Computed values

ZnP2(001) (P43212) covered by MoP2(010) (Cmc21) by r²SCAN+rVV10 (remark: this method failed a lab check: work of separation) => work of separation 1.00 J/m²
Ti2GeN (R-3m) by DFT-r2SCAN => states at the Fermi level per eV per atom of its element (Ti 3d) 0.90, states at the Fermi level per eV per atom of its element (Ge 4s) 0.034, states at the Fermi level per eV per atom of its element (Ge 4p) 0.24, states at the Fermi level per eV per atom of its element (N 2p) 0.050